Computed values

Crystal	Symmetry	Case	Functional	Remark	Result
ScNiCu	Cmcm	(100) surface, 5.9 Å film	DFT-PBEsol	-	D(E) averaged from about 0.2 eV below to about 0.2 eV above E_F 0.600 states/eV per atom
intermetallic Ba3LaAu4	P4/mmm	-	DFT-r2SCAN	-	D(E) averaged from about 0.2 eV below to about 0.2 eV above E_F 0.827 states/eV per atom
intermetallic Ti3Ni4	I4/mmm	-	DFT (LDA)	-	D(E) averaged from about 0.2 eV below to about 0.2 eV above E_F 1.048 states/eV per atom
intermetallic RuCo2PdNi4	Pmmm	-	DFT-r2SCAN	-	D(E) averaged from about 0.2 eV below to about 0.2 eV above E_F 0.713 states/eV per atom; spin polarization near the Fermi level -44.78 %; maximum local spin moment 2.027 μ_B
NbBSe	R-3m	+1.5% uniaxial deformation along [1-100], cell otherwise fixed	v2-sregTM	-	D(E) averaged from about 0.2 eV below to about 0.2 eV above E_F 0.219 states/eV per atom
TaRu5Al4	P4/mmm	-	DFT-PBEsol	-	D(E) averaged from about 0.2 eV below to about 0.2 eV above E_F 0.598 states/eV per atom
MgRuGa	I4mm	-	HISS	-	D(E) averaged from about 0.2 eV below to about 0.2 eV above E_F 0.254 states/eV per atom; mean Fermi speed 7.416 10⁵ m/s; VRH shear modulus G 69.63 GPa; E_VRH 166.2 GPa; elastic tensor component C11 226.0 GPa; elastic tensor component C12 86.88 GPa
HfPtSSe3	P3m1	-	DFT (LDA)	-	D(E) averaged from about 0.2 eV below to about 0.2 eV above E_F 0.128 states/eV per atom
Nb2MoSe6	C2/m	-	HSE06+D3(BJ)	doubtful	D(E) averaged from about 0.2 eV below to about 0.2 eV above E_F 0.180 states/eV per atom
vanadium gold copper carbide (V4AuCuC2)	P-6m2	-	SCAN	-	D(E) averaged from about 0.2 eV below to about 0.2 eV above E_F 0.671 states/eV per atom
Co4PtNi	P6/mmm	at 9 GPa	r2SCAN+rVV10	-	D(E) averaged from about 0.2 eV below to about 0.2 eV above E_F 0.740 states/eV per atom; spin polarization near the Fermi level -65.87 %; maximum local spin moment 2.057 μ_B
cobalt zinc germanide (Co6ZnGe)	P4/mmm	nonmagnetic calculation	DFT-PBEsol	-	D(E) averaged from about 0.2 eV below to about 0.2 eV above E_F 2.242 states/eV per atom; E − E(FM start) 166.2 meV per Co atom
Hf3TiC2N2	P4mm	-	BEEF-vdW	-	D(E) averaged from about 0.2 eV below to about 0.2 eV above E_F 0.251 states/eV per atom
niobium titanium germanide (NbTiGe2)	P2/m	-	DFT-HSE06	-	D(E) averaged from about 0.2 eV below to about 0.2 eV above E_F 0.399 states/eV per atom; mean Fermi speed 5.011 10⁵ m/s
hafnium titanium nitride (Hf2TiN)	P63/mmc	-	OFR2	-	D(E) averaged from about 0.2 eV below to about 0.2 eV above E_F 0.840 states/eV per atom
Pt2Hg3Se2Te3	C2/m	-	DFT (LDA)	-	D(E) averaged from about 0.2 eV below to about 0.2 eV above E_F 0.464 states/eV per atom